Compound	Space group	Functional	Result
trigonal InGaAlN3	P3m1, no. 156	DFT-LDA	conventional cell volume (6 atoms) 73.06 Å³
HfTiO4	P21	r²SCAN	unit cell volume (12 atoms) 126.3 Å³
trigonal Cd5HgTe6	P31m, no. 157	PET-OMat-S (machine-learned potential)	unit cell volume (Z = 1) 437.6 Å³
pyrite-type RuSe2	-	PET-OMat-S (machine-learned potential)	unit cell volume (12 atoms) 215.7 Å³